Simulation summary

| compound | space group | case | functional | remark | result |
|---|---|---|---|---|---|
| 1L HfS₂/PdBi₂ | - | - | r²SCAN+rVV10 with HSE06 band edges | this method failed a lab check: a barrier's change between two contacts, against spectra | φ_Bn 0.239 eV; φ_Bp 1.81 eV |
| monoclinic Er₄OsBr₄ | C2/c | - | r²SCAN+rVV10 | - | electron effective mass at 5° from c* 2.1 mₑ; electron mass parallel to the b-axis 3.2 mₑ; m_e* (5° from [100]) 3.6 mₑ |
| (055̄4)-oriented rhombohedral Ba₃GdInS₆ surface | R3̄c | S termination above S and S, from the bulk band edges | DFT-HSE06 | - | CBM depth below vacuum 2.28 eV |
| AlInS2Se | Cc | - | DFT (LDA) | - | effective mass of electrons 0.26 mₑ |